At the r²SCAN+rVV10 level, I4/mcm Mo5Si3(100) on P42/mmc PtS(101) (remark: this method failed a lab check: work of separation) shows a work of separation of 2.58 J m⁻². According to r²SCAN+rVV10, cubic rubidium manganese fluoride (111) deposited on wurtzite-stannite Cu₂CdSiS₄(110) has a work of separation of 0.43 J m⁻², a shortest nearest-neighbor distance across the interface of 2.25 angstrom and a dipole-induced potential shift at the interface of 0.15 eV. According to r²SCAN+rVV10, cubic TiRu(100) deposited on cubic yttrium antimonide (100) has a work of separation of 3.65 J m⁻², a shortest nearest-neighbor distance across the interface of 2.77 angstrom and a work function of the film minus that of the substrate of -0.145 eV. According to r²SCAN+rVV10, cadmium(0001) bonded to alumina(100) (β-gallia type) (remark: this method failed a lab check: a work of adhesion's change between two substrates) has a work of separation of 0.410 J m⁻², an adhesion energy Wad (capped at twice the metal's surface energy) of 0.405 J m⁻² and a contact angle θ of 96.8 degrees. At the r²SCAN+rVV10 level, cubic indium antimonide (110) deposited on cubic YNiBi(110), coincidence cell 2 shows a work of separation of 1.33 J m⁻², a shortest nearest-neighbor distance across the interface of 2.54 angstrom and a dipole-induced potential shift at the interface of 0.540 eV. According to r²SCAN+rVV10, Pm-3m SrZrO3(100) on P21/m HfSe3(001) has a work of separation of 0.400 J m⁻², a shortest nearest-neighbor distance across the interface of 3.17 angstrom and a dipole-induced potential shift at the interface of 0.189 eV. According to r²SCAN+rVV10, Im-3m K(110) on P4/mmm NbIr(110) has a work of separation of 1.07 J m⁻², a shortest nearest-neighbor distance across the interface of 3.21 angstrom and a work function of the film minus that of the substrate of -2.20 eV. At the r²SCAN+rVV10 level, Pm-3m YbIn(110) on Fm-3m Cu(100), fit 4 shows a work of separation of 2.49 J m⁻², a shortest nearest-neighbor distance across the interface of 2.64 angstrom and a work function of the film minus that of the substrate of -1.00 eV. At the r²SCAN+rVV10 level, cubic hafnium oxide (111) deposited on rhombohedral double perovskite Ba₂BiSbO₆(0001) shows a work of separation of 0.297 J m⁻², a shortest nearest-neighbor distance across the interface of 2.96 angstrom and a dipole-induced potential shift at the interface of 0.0628 eV. At the r²SCAN+rVV10 level, trigonal hafnium ditelluride (0001) deposited on tetragonal tristrontium silicate (100) (remark: this method failed a lab check: work of separation) shows a work of separation of 0.34 J m⁻². According to r²SCAN+rVV10, α-CaF₂(111) deposited on rhombohedral zirconium dichloride (0001) has a work of separation of 0.214 J m⁻², a shortest nearest-neighbor distance across the interface of 3.09 angstrom and a dipole-induced potential shift at the interface of 0.240 eV. According to r²SCAN+rVV10, inverse perovskite Ti₃AlN(110) deposited on hexagonal CaIn₂P₂(101̄0) (remark: this method failed a lab check: work of separation) has a work of separation of 1.97 J m⁻². According to r²SCAN+rVV10, orthorhombic thorium disulfide (001) deposited on orthorhombic Ag₂GeS₃(100) has a work of separation of 0.561 J m⁻², a shortest nearest-neighbor distance across the interface of 2.43 angstrom and a dipole-induced potential shift at the interface of -0.847 eV. At the r²SCAN+rVV10 level, orthorhombic BaAg₂(011) deposited on D0a Cu₃Al(100) shows a work of separation of 1.68 J m⁻², a shortest nearest-neighbor distance across the interface of 2.54 angstrom and a work function of the film minus that of the substrate of -2.62 eV. According to r²SCAN+rVV10, trigonal IrGe₄(0001) deposited on hexagonal vanadium aluminum carbide (0001) has a work of separation of 4.20 J m⁻², a shortest nearest-neighbor distance across the interface of 2.41 angstrom and a work function of the film minus that of the substrate of -0.267 eV. According to r²SCAN+rVV10, monoclinic gallium(III) selenide (010) deposited on cubic zinc selenide (110) has a work of separation of 1.00 J m⁻², a shortest nearest-neighbor distance across the interface of 2.42 angstrom and a dipole-induced potential shift at the interface of -0.39 eV.